Simulation summary

C8H5NO3 (space group P21/c) was studied in r2SCAN+rVV10, where its m_e* equals 5.20 m₀. Zirconium on the lanthanum site in monoclinic Ba2LaTaO6 (space group No. 12) was studied in HSE06 hybrid DFT (remark: further charges may be stable), where its E(0/+1) - E_VBM equals 5.10 eV and its E_CBM - E(0/+1) equals 0.00 eV. NbCo4Ag (space group F-43m) was studied in r2SCAN meta-GGA, where its average Bader volume of Nb equals 13.9 Å3, its average Bader volume of Co equals 11.8 Å3 and its average Bader volume of Ag equals 16.0 Å3. tetragonal CrRh5Ir2 (space group No. 139) was studied in r2SCAN meta-GGA, where its main component V_zz of the EFG tensor at Cr equals -0.05 ×10²¹ V/m² and its quadrupole asymmetry parameter for chromium equals 0.00.